Calculated properties

crystal; symmetry; functional; result
hexagonal close-packed europium; -; r²SCAN; "C_abs/V of a small sphere in water (400–700 nm) 28 μm²/μm³; C_abs/V of a small sphere in water (700–1350 nm) 7.0 μm²/μm³"
triclinic PdCm4O7; P-1, no. 2; r²SCAN; "O 2p electron count per atom (filled states) 4.8; occupied O 2p band center relative to the valence band maximum -3.02 eV"